DFT results

When K4PtSe5 in Pmm2 is calculated with r2SCAN+rVV10, the magnetic moment is 0.00 μB/formula unit.